At the DFT (r2SCAN) level, BiLuPd$_2$ (space group Fm$\bar{3}$m, cubic) shows a unit-cell volume (16 atoms) of 317.0 Å³.
According to DFT (PBEsol), CN$_2$Nb$_2$Zr (space group I4mm, tetragonal) has a unit cell volume (Z = 2) of 134.1 Å³ and a volume per atom of 11.17 Å³.
At the DFT (PBEsol) level, AuPd$_4$ (space group I4/mmm, tetragonal) shows a unit-cell volume of 150.3 Å³ and a number of atoms in the cell of 10.
According to PBE+U, B$_2$CrO$_6$Sr (space group P$\bar{1}$, triclinic) has a unit cell volume (Z = 1) of 114.0 Å³.
According to DFT (r2SCAN), AuErH (space group R$\bar{3}$m, rhombohedral) has a cell volume V (hexagonal axes, Z = 6) of 308.9 Å³.
According to HSE06+D3(BJ), Se$_8$Sn$_3$Zr (space group R$\bar{3}$m, rhombohedral) has a cell volume (hexagonal axes) of 899.0 Å³, a number of atoms in the cell of 36 and a volume per atom of 24.97 Å³.
According to DFT (r2SCAN), F$_6$GaLu (space group R$\bar{3}$, rhombohedral) has a unit cell volume (hexagonal axes, Z = 3) of 341.1 Å³ and a volume per atom of 14.21 Å³.
According to AM05, GeW$_2$ (space group Ibam, orthorhombic) has a conventional cell volume (12 atoms) of 180.2 Å³.
According to PET-OMat-S (machine-learned potential), Cu$_2$HgSSeSiTe$_2$ (space group Cm, monoclinic) has a volume of the conventional unit cell of 401.3 Å³, a number of atoms in the cell of 16 and a volume per atom of 25.08 Å³.
According to DFT (r2SCAN), Ga$_4$Sm$_9$ (space group I4/m, tetragonal) has a unit cell volume of 723.3 Å³, a number of atoms in the cell of 26 and a volume per atom of 27.82 Å³.
At the DFT (r2SCAN) level, Ba$_2$LaO$_6$Ta (space group C2/m, monoclinic) shows a volume of the unit cell of 323.8 Å³, a number of formula units Z of 2 and a volume per atom of 16.19 Å³.
According to DFT (r2SCAN), H$_2$RuZn (space group R$\bar{3}$m, rhombohedral) has a unit cell volume (hexagonal axes) of 100.1 Å³ and a number of formula units Z of 3.